hexagonal BN, Ru_B defect / HSE06 (remark: further charges may be stable) / (−2/−3) defect level above the top of the valence band: 5.45 eV
GaS in P-6m2, Br on S's site, site 2i at 2/3 1/3 0.15 / HSE06 / (+1/0) defect level above the top of the valence band: 1.76 eV / (+1/0) defect level below the bottom of the conduction band: 0.64 eV / (0/−1) defect level above the top of the valence band: 1.98 eV / (0/−1) defect level below the bottom of the conduction band: 0.42 eV
SnTa2O6 in C2/c, Ta on Sn's site / r²SCAN with HSE06 band edges (remark: further charges may be stable) / (+3/+2) defect level above the top of the valence band: 1.28 eV / (+3/+2) defect level below the bottom of the conduction band: 1.75 eV / (+2/+1) defect level above the top of the valence band: 2.23 eV / (+2/+1) defect level below the bottom of the conduction band: 0.80 eV
SrCa3Te4 in Cmmm, Nd on Ca's site, site 2b at 0.5 0 0 / r²SCAN+rVV10 with HSE06 band edges (remark: 4f levels left out) / (+1/0) defect level above the top of the valence band: 2.19 eV / (+1/0) defect level below the bottom of the conduction band: 0.13 eV
amorphous WO3, F on O's site, mean over sites / HSE06 (remark: this method failed its lab check; a learned potential made the glass) / (+1/0) defect level above the top of the valence band: 3.45 eV / (+1/0) defect level below the bottom of the conduction band: 0.31 eV
orthorhombic Mg2VN3 in Cmc21, C_N defect, 4a site at (0, 0.36, 0.13) / r²SCAN with HSE06 band edges / (0/−1) defect level above the top of the valence band: 1.34 eV / (0/−1) defect level below the bottom of the conduction band: 1.71 eV
monoclinic KCu4AsS4 in P21, Cu_As defect / HSE06 / (0/−1) defect level above the top of the valence band: 0.53 eV / (0/−1) defect level below the bottom of the conduction band: 1.72 eV / (−1/−2) defect level above the top of the valence band: 1.45 eV / (−1/−2) defect level below the bottom of the conduction band: 0.80 eV / (−2/−4) defect level above the top of the valence band: 2.11 eV / (−2/−4) defect level below the bottom of the conduction band: 0.14 eV
NaGaO2 in Pna21, interstitial H / DD-RSH-CAM / (+1/−1) defect level above the top of the valence band: 5.98 eV / (+1/−1) defect level below the bottom of the conduction band: 0.97 eV
monoclinic NH4ScAs2O7 in P21/c, Mg_Sc defect / HSE06 (remark: further charges may be stable; The perfect crystal gains by a distortion that a defect or a carrier set off in another calculation, so it is probably unstable at 0 K, and these numbers are for the undistorted form) / (+1/0) defect level above the top of the valence band: 0.81 eV / (+1/0) defect level below the bottom of the conduction band: 5.08 eV / (0/−1) defect level above the top of the valence band: 0.97 eV / (0/−1) defect level below the bottom of the conduction band: 4.92 eV
monoclinic SrAl4O7 in C2/c, Va_O defect, 4e site (0, 0.47, 0.25) / HSE06 (remark: further charges may be stable) / (+2/0) defect level above the top of the valence band: 3.09 eV / (+2/0) defect level below the bottom of the conduction band: 2.46 eV
Bi10O12(SeO4)3 in C2, Zr on Bi's site, site 4c at 0.08 0.5 0.59 / HSE06 / (+1/−1) defect level above the top of the valence band: 2.13 eV / (+1/−1) defect level below the bottom of the conduction band: 1.78 eV
YWN3 in C2/c, interstitial N / HSE06 (remark: further charges may be stable) / (+3/+1) defect level above the top of the valence band: 0.99 eV / (+3/+1) defect level below the bottom of the conduction band: 2.39 eV / (+1/0) defect level above the top of the valence band: 1.59 eV / (+1/0) defect level below the bottom of the conduction band: 1.79 eV / (0/−1) defect level above the top of the valence band: 1.84 eV / (0/−1) defect level below the bottom of the conduction band: 1.54 eV